DFT-r2SCAN run on Hf3CoTe [P21/m] finished: electrons per atom (filled shells, Te 5p) = 4.3, band centre from the Fermi level (filled shells, Te 5p) = -4.95 eV
DFT-PBEsol run on SrAl2O4 [Pnma], cell parameters taken from CaAl2O4 finished: static dielectric constant = 10.3